DFT results

When nickel(II) selenide (NiSe) (R3m) is calculated with DFT (r2SCAN), the largest spin moment within a sphere is 0.54 μB.
When FeCo2Ga on Si(001) is calculated with r2SCAN with HSE06 band edges (remark: this method failed its lab check), the electron barrier is 0.53 eV and the hole barrier is 0.59 eV.
When Ni2PdIn intermetallic (P4/mmm) is calculated with DFT (PBEsol), the elastic constant C13 is 149.9 GPa, the elastic constant C33 is 207.0 GPa, the elastic constant C44 is 98.22 GPa, the largest spin moment on one atom is 0.295 μB, the Poisson's ratio (Hill average) is 0.334 and the longitudinal speed of sound in a polycrystal is 5.027 km/s.
We ran DFT (r2SCAN) on Sc2S3 (R-3) and found that its static dielectric constant is 18.8.